HSE06 gives a random alloy of ZnIn1.5Al0.5Te4 (space group I-4) a gaps to the conduction edge at other points (zone-boundary point k = (0, 0, 1)) of 2.07 eV and a gaps to the conduction edge at other points (zone-boundary point k = (0.5, 0.5, 0)) of 2.09 eV.
HSE06 gives a random alloy of Zr0.625Hf0.375O2 (space group P21/c) a gaps to the conduction edge at other points (near k = (0.45, 0, 0.14)) of 5.32 eV.
HSE06 predicts that a random substitutional alloy of YNb0.65Ta0.35O4 (space group C2/c, no. 15) has a gaps to the conduction edge at other points (near k = (0.01, 0.11, 0.35)) of 5.33 eV, a gaps to the conduction edge at other points (near k = (0, 0.85, 0)) of 5.34 eV, a gaps to the conduction edge at other points (near k = (0.77, 0, −0.37)) of 5.50 eV and a gaps to the conduction edge at other points (near k = (0.21, 1, −0.29)) of 5.60 eV.
HSE06 predicts that a random substitutional alloy of GaTeS (S fraction 0.75) (space group P6_3/mmc, no. 194) has a gaps to the conduction edge at other points (K) of 2.29 eV.
HSE06 gives a random substitutional alloy of GaAlAs (Ga fraction 0.891) (space group F-43m, no. 216) a gaps to the conduction edge at other points (L) of 1.83 eV.